{"compound": "FeCoSi4", "space_group": "Cmce", "system": "double counting: fixed, bands: r2scan, kelvin: 600", "method": "r2SCAN+DMFT at 600 K with a fixed double counting", "remark": "with mostly assumed scattering", "electronic thermal conductivity κe in the paramagnetic state at 600 K from DMFT [W/m-K]": 10.5}